Computed values

At the r2SCAN+rVV10 level, La₃Bi₂Te₃ [I4/mmm] shows a K_0 of 50 GPa.
At the r²SCAN level, Ca₃YNi₈ [R3m] shows a K_0 of 107 GPa.
At the r²SCAN level, Cr2Pd4Au3 [C2/m] shows a K_0 of 157 GPa.
According to GGA-PBEsol, Sr₂CaSe₃ [P3̄m1] has a K_0 of 47 GPa.
At the r2SCAN+rVV10 level, Al₂SnOCl₆ [P2₁/c] shows a K_0 of 12 GPa.
At the r²SCAN level, Ca5Tm10H4O10F16 [P-3m1] shows a K_0 of 107 GPa.
At the r²SCAN level, NiIrZn2 [Fm-3m] shows a K_0 of 200 GPa.
At the r2SCAN+rVV10 level, BaAg₂BiSb [P4/nmm] shows a K_0 of 56 GPa.
According to MACE-MPA-0 (machine-learned potential), MgRhCuIn [Pmmm] has a K_0 of 101 GPa.
According to r²SCAN, Rb₃SiF₇ [P4/mbm] has a K_0 of 32 GPa.
At the r²SCAN level, Pt₂CuGa [P4/mmm] shows a K_0 of 213 GPa.
At the r²SCAN level, ZrRh2In2 [P-3m1] shows a K_0 of 137 GPa.
At the r2SCAN+U level, La₃MnO₆ [Cmc2₁] shows a K_0 of 107 GPa.
According to r2SCAN+rVV10, TiCl₄ [P2₁/c] has a K_0 of 8 GPa.
At the r²SCAN level, Tl2PbCu(NO2)6 [Fmmm] shows a K_0 of 36 GPa.
At the r²SCAN level, NiRuIr₆ [P4/mmm] shows a K_0 of 344 GPa.